First-principles data

We ran r2SCAN on Lu2BiAsO8 (space group #5) (+2.4% isotropic strain within the (001) plane) (remark: doubtful: the cells may differ in a second way, such as a distortion that only some of them made, so their differences needn't come from the stated change) and found that its lowest optical-branch frequency at the BZ center (negative for an imaginary mode) is 76.55 1/cm and its average electronic part of the relative permittivity is 4.593.
When σ-Ta2Al (+2.4% isotropic strain within the (001) plane) is calculated with EAM (force field), the strain energy E_s is 16.99 meV atom⁻¹ and the mean biaxial stress (tension positive) is 6.088 GPa.
We ran AM05 on MgScInZn (space group #47) and found that its density of electronic states g(E) within roughly 0.2 eV on either side of the Fermi level is 0.495 states/eV per atom and its average band velocity magnitude at E_F is 6.235 10⁵ m/s.
When Sc2PdAl8 (space group P4/mmm) is calculated with r2SCAN, the n(Sc 3d) per atom summed over filled states is 2.2, the normalized first moment of the occupied Sc 3d projected density of states about E_F is -2.22 eV, the n(Pd 4d) per atom summed over filled states is 9.3, the normalized first moment of the occupied Pd 4d projected density of states about E_F is -5.08 eV, the n(Al 3p) per atom summed over filled states is 2.2 and the normalized first moment of the occupied Al 3p projected density of states about E_F is -3.75 eV.
We ran r2SCAN on Mg6GaAl2 (space group C2/c) and found that its nearest-neighbour Al–Al distance is 2.69 Å and its shortest Mg–Ga bond length is 2.75 Å.
We ran r2SCAN on HgZn2S3 (space group #9) and found that its compression modulus is 71 GPa.
When a Ni-on-Bi substitution in SrBi2O4 (space group #12) (4i, frac. coords. 0.42 0 0.73, growth conditions minimizing the defect's E_form) is calculated with r2SCAN+rVV10 with HSE06 band edges (remark: further charges may be stable), the E_form (E_F at midgap) is 1.22 eV.
When Co2P2O7 (dicobalt diphosphate) (space group #14) (absolute temperature 300 K) is calculated with r2SCAN+U, the lattice thermal conductivity κ_L of an individual 100 nm crystallite along the a axis is 1.5 W/m·K, the κ_L along b in a single 100 nm grain is 1.6 W/m·K and the lattice thermal conductivity along the c axis within a single 100 nm grain is 1.4 W/m·K.